First-principles data

HSE06 run on GaHf3N2 (No. 71) finished: computed E_g = 0.0 eV
HSE06 run on IrMnSrP2 (No. 119) finished: computed E_g = 0.0 eV
HSE06 run on InZnON (No. 26) finished: computed E_g = 1.1 eV
r2SCAN+rVV10 run on InCu5Te4 (No. 156) finished: computed E_g = 0.0 eV
LDA run on PbIn2GeTe2 (No. 8), +1% biaxial strain parallel to (001) finished: computed E_g = 0.0 eV
optB86b-vdW run on Hg2Be2STe3 (No. 25), biaxially strained by -3% in the (001) plane, cell otherwise fixed finished: computed E_g = 0.2 eV
HSE06 run on Ag2HgSI2 (Cmc21) finished: computed E_g = 2.4 eV
HSE06 run on AlVTa2Nb2 (No. 12) finished: computed E_g = 0.0 eV
r2SCAN+D3(BJ) run on C2N2Se3 (No. 62), at 3 gigapascals finished: computed E_g = 2.0 eV
HSE06 run on MgSb (No. 62) finished: computed E_g = 0.0 eV
SCAN run on NbRbCsCl4Br2 (No. 119), +3% [001] uniaxial strain finished: computed E_g = 0.0 eV
HSE06 run on SnZnP2O7 (No. 2) finished: computed E_g = 5.0 eV